Computed values

Ba2Zn7Al [P-4m2, tetragonal]; r2SCAN meta-GGA; E_hull: 60 meV per atom; crystal binding energy relative to isolated atoms: 2.01 eV/atom; DOS(EF): 0.64 per eV per atom; bare Sommerfeld coefficient: 15.1 mJ/(mol K²); density ρ: 5.70 g/cm^3